Calculated properties

Crystal  Symmetry  Method  Heat capacity at 50 K and constant volume [J/(mol K)]  Heat capacity at 100 K and constant volume [J/(mol K)]  Heat capacity at 200 K and constant volume [J/(mol K)]  Heat capacity at 298 K and constant volume [J/(mol K)]  Heat capacity at 600 K and constant volume [J/(mol K)]  Heat capacity at 1000 K and constant volume [J/(mol K)]  experiment
rhombohedral TlTmS$_{2}$  R$\bar{3}$m  r2SCAN+rVV10  40.0  67.2  88.4  94.4  98.4  99.2  -
rhombohedral CaNi(CO$_{3}$)$_{2}$  R$\bar{3}$  r2SCAN+U  20  68  124  155  206  230  -
Cs2U2O7  C2/m  r²SCAN  79  138  200  229  260  268  heat capacity = 231.2 J/(mol K) (298.15 K, low-temperature calorimetry)
Ti3B2  P4/mbm  r²SCAN  6.0  34.0  77.5  98.0  117.0  121.5  -
orthorhombic CaGeSe$_{2}$  Pmn2$_{1}$  r2SCAN+rVV10  39.6  73.2  91.6  96.0  98.8  99.6  -
tetragonal potassium silicide (KSi)  I4$_{1}$/acd  r²SCAN  19.4  33.2  43.0  46.2  49.0  49.6  -
tetragonal AgZn$_{2}$GaSe$_{4}$  I$\bar{4}$2m  r²SCAN  73.6  136.8  179.2  189.6  196.8  198.4  -
orthorhombic TbNiGa$_{2}$  Cmcm  r²SCAN  32.4  68.8  90.0  95.2  98.4  99.2  -
ZrSiTe4  Cmc21  r2SCAN+rVV10  60.6  105.0  133.8  142.2  147.6  148.8  -
BaGeTeO6  P-31c  r²SCAN  30.6  67.5  126.9  164.7  205.2  216.9  -
cubic CuMnCr$_{4}$S$_{8}$  F$\bar{4}$3m  r²SCAN  49  154  270  309  339  346  -
monoclinic C$_{16}$H$_{10}$ClN$_{3}$O$_{2}$Zn  P2$_{1}$/m  r2SCAN+rVV10  73  142  238  323  531  660  -